Computed values

DFT (r2SCAN) run on PdSb2O6 in P-31m finished: elastic tensor component C11 = 304 GPa, elastic tensor component C12 = 149 GPa, elastic tensor component C13 = 80.3 GPa, elastic tensor component C33 = 150 GPa, elastic tensor component C44 = 54.5 GPa, elastic tensor component C15 = 6.9 GPa
DFT (r2SCAN) run on VCoRu2 in No. 123 finished: elastic tensor component C11 = 369 GPa, elastic tensor component C12 = 190 GPa, elastic tensor component C13 = 221 GPa, elastic tensor component C33 = 363 GPa, elastic tensor component C44 = 184 GPa, elastic tensor component C66 = 185 GPa
r2SCAN+rVV10 run on In2SnSe4 in No. 12 finished: elastic tensor component C11 = 67.7 GPa, elastic tensor component C12 = 36.0 GPa, elastic tensor component C13 = 31.5 GPa, elastic tensor component C22 = 82.0 GPa, elastic tensor component C23 = 23.6 GPa, elastic tensor component C33 = 92.8 GPa
DFT (r2SCAN) run on InS in No. 160 finished: elastic tensor component C11 = 78.9 GPa, elastic tensor component C12 = 30.8 GPa, elastic tensor component C13 = 9.8 GPa, elastic tensor component C33 = 19.9 GPa, elastic tensor component C44 = 12.3 GPa, elastic tensor component C14 = 2.2 GPa
DFT (r2SCAN) run on Ca2Ru2Si2C in No. 12 finished: elastic tensor component C44 = 59.8 GPa, elastic tensor component C55 = 64.5 GPa, elastic tensor component C66 = 73.5 GPa, elastic tensor component C15 = -18.4 GPa, elastic tensor component C25 = 7.4 GPa, elastic tensor component C35 = 20.6 GPa
DFT (r2SCAN) run on La3B4 in No. 71 finished: elastic tensor component C11 = 317 GPa, elastic tensor component C12 = -1.3 GPa, elastic tensor component C13 = 8.8 GPa, elastic tensor component C22 = 125 GPa, elastic tensor component C23 = 37.3 GPa, elastic tensor component C33 = 84.0 GPa
DFT (r2SCAN) run on Sr2CaTaO6 in P21/c finished: elastic tensor component C46 = -5.8 GPa
DFT (r2SCAN) run on CaRu2GeN in No. 63 finished: elastic tensor component C11 = 170 GPa, elastic tensor component C12 = 132 GPa, elastic tensor component C13 = 116 GPa, elastic tensor component C22 = 314 GPa, elastic tensor component C23 = 126 GPa, elastic tensor component C33 = 254 GPa
DFT (r2SCAN) run on CuScSe2 in C2/m finished: elastic tensor component C44 = 31.2 GPa, elastic tensor component C55 = 31.9 GPa, elastic tensor component C66 = 35.9 GPa, elastic tensor component C15 = 6.5 GPa, elastic tensor component C25 = -5.0 GPa, elastic tensor component C35 = -3.2 GPa
DFT (r2SCAN) run on Mg2MoO4(SeO3) in P21 finished: elastic tensor component C46 = 5.6 GPa
DFT (r2SCAN) run on Ca3Y2Sb3O14 in No. 12 finished: elastic tensor component C44 = 86.7 GPa, elastic tensor component C55 = 77.3 GPa, elastic tensor component C66 = 85.6 GPa, elastic tensor component C15 = 17.5 GPa, elastic tensor component C25 = 7.7 GPa, elastic tensor component C35 = 3.5 GPa
DFT (r2SCAN) run on LaCu2In2 in I4/mmm finished: elastic tensor component C11 = 126 GPa, elastic tensor component C12 = 43.7 GPa, elastic tensor component C13 = 67.6 GPa, elastic tensor component C33 = 113 GPa, elastic tensor component C44 = 45.0 GPa, elastic tensor component C66 = 32.9 GPa
DFT (r2SCAN) run on Cr4Al11 in No. 2 finished: elastic tensor component C44 = 67.6 GPa, elastic tensor component C55 = 81.6 GPa, elastic tensor component C66 = 72.0 GPa, elastic tensor component C14 = 4.2 GPa, elastic tensor component C15 = -2.4 GPa, elastic tensor component C16 = -27.4 GPa
DFT (r2SCAN) run on parkerite-type Ni3Bi2Se2 finished: elastic tensor component C44 = 8.3 GPa, elastic tensor component C55 = 24.7 GPa, elastic tensor component C66 = 19.6 GPa, elastic tensor component C15 = -2.3 GPa, elastic tensor component C25 = 1.6 GPa, elastic tensor component C35 = -1.4 GPa
DFT (r2SCAN) run on CuAuAl2 in Pmm2 finished: elastic tensor component C11 = 122 GPa, elastic tensor component C12 = 111 GPa, elastic tensor component C13 = 95.5 GPa, elastic tensor component C22 = 153 GPa, elastic tensor component C23 = 99.7 GPa, elastic tensor component C33 = 266 GPa
r2SCAN+rVV10 run on La4BiTe2Se in No. 10 finished: elastic tensor component C11 = 103 GPa, elastic tensor component C12 = 32.4 GPa, elastic tensor component C13 = 49.7 GPa, elastic tensor component C22 = 102 GPa, elastic tensor component C23 = 49.8 GPa, elastic tensor component C33 = 83.1 GPa
r2SCAN+U run on MgCo3FeO8 in C2/m finished: elastic tensor component C11 = 319 GPa, elastic tensor component C12 = 110 GPa, elastic tensor component C13 = 49.3 GPa, elastic tensor component C22 = 306 GPa, elastic tensor component C23 = 53.2 GPa, elastic tensor component C33 = 131 GPa
r2SCAN+rVV10 run on C8H10CdCl2N4 in No. 7 finished: elastic tensor component C44 = 11.7 GPa, elastic tensor component C55 = 5.8 GPa, elastic tensor component C66 = 6.1 GPa, elastic tensor component C15 = 3.1 GPa, elastic tensor component C25 = -0.5 GPa, elastic tensor component C35 = 2.6 GPa
r2SCAN+U run on V2OF5 in No. 1 finished: elastic tensor component C45 = -0.3 GPa, elastic tensor component C46 = -4.4 GPa, elastic tensor component C56 = 27.1 GPa
DFT (r2SCAN) run on CoRuAlSi in No. 47 finished: elastic tensor component C11 = 401 GPa, elastic tensor component C12 = 154 GPa, elastic tensor component C13 = 160 GPa, elastic tensor component C22 = 435 GPa, elastic tensor component C23 = 131 GPa, elastic tensor component C33 = 394 GPa
r2SCAN+U run on Sr16V12O39 in No. 1 finished: elastic tensor component C45 = 0.0 GPa, elastic tensor component C46 = -0.1 GPa, elastic tensor component C56 = -0.1 GPa
r2SCAN+rVV10 run on V3MoS8 in No. 8 finished: elastic tensor component C46 = -1.1 GPa
DFT (r2SCAN) run on Ag6RhF12 in R-3 finished: elastic tensor component C15 = -1.2 GPa
DFT (r2SCAN) run on TmPS in Pnma finished: elastic tensor component C44 = 48.4 GPa, elastic tensor component C55 = 49.4 GPa, elastic tensor component C66 = 52.2 GPa
r2SCAN+rVV10 run on ordered Cs0.4Li0.6I in No. 12 finished: elastic tensor component C11 = 22.5 GPa, elastic tensor component C12 = 12.8 GPa, elastic tensor component C13 = 10.1 GPa, elastic tensor component C22 = 22.1 GPa, elastic tensor component C23 = 7.8 GPa, elastic tensor component C33 = 22.8 GPa
DFT (r2SCAN) run on HfP2 in No. 62 finished: elastic tensor component C44 = 71.2 GPa, elastic tensor component C55 = 101 GPa, elastic tensor component C66 = 116 GPa
DFT (r2SCAN) run on Y3Ge7 in No. 65 finished: elastic tensor component C11 = 143 GPa, elastic tensor component C12 = 58.6 GPa, elastic tensor component C13 = 54.2 GPa, elastic tensor component C22 = 96.8 GPa, elastic tensor component C23 = 63.3 GPa, elastic tensor component C33 = 124 GPa
DFT (r2SCAN) run on monoclinic TaNi3 finished: elastic tensor component C11 = 399 GPa, elastic tensor component C12 = 168 GPa, elastic tensor component C13 = 166 GPa, elastic tensor component C22 = 420 GPa, elastic tensor component C23 = 146 GPa, elastic tensor component C33 = 415 GPa
r2SCAN+rVV10 run on C10H9BrCuNS in P-1 finished: elastic tensor component C24 = 4.7 GPa, elastic tensor component C25 = 1.3 GPa, elastic tensor component C26 = 0.7 GPa, elastic tensor component C34 = 6.0 GPa, elastic tensor component C35 = 2.9 GPa, elastic tensor component C36 = 0.9 GPa
DFT (r2SCAN) run on Ba2CaCu4O8 in No. 65 finished: elastic tensor component C44 = 11.4 GPa, elastic tensor component C55 = 76.9 GPa, elastic tensor component C66 = 62.5 GPa
DFT (r2SCAN) run on BiCrO4Cl in No. 12 (remark: elastically unstable) finished: elastic tensor component C44 = 5.8 GPa, elastic tensor component C55 = 27.0 GPa, elastic tensor component C66 = 0.8 GPa, elastic tensor component C15 = 7.1 GPa, elastic tensor component C25 = -2.9 GPa, elastic tensor component C35 = 6.4 GPa
DFT (r2SCAN) run on MoPd6Cu in No. 123 finished: elastic tensor component C11 = 261 GPa, elastic tensor component C12 = 171 GPa, elastic tensor component C13 = 164 GPa, elastic tensor component C33 = 250 GPa, elastic tensor component C44 = 107 GPa, elastic tensor component C66 = 101 GPa